{"formula": "monoclinic P4O3S3", "sg": "C2", "xc": "PBE+D3(BJ)", "cell volume (20 atoms) [Å³]": 368.5}
{"formula": "YGa3", "sg": "P63/mmc", "xc": "DFT-r2SCAN", "cell volume [Å³]": 153.4, "number of atoms in the cell": 8, "volume per atom [Å³]": 19.18}
{"formula": "rhombohedral LaCu3", "sg": "R-3m", "xc": "r2SCAN+SOC", "cell volume (hexagonal axes) [Å³]": 223.4, "number of atoms in the cell": 12}
{"formula": "hexagonal Zr2Ag2AlGa", "sg": "P-6m2", "xc": "DFT-HSE06", "cell volume (6 atoms) [Å³]": 110.9}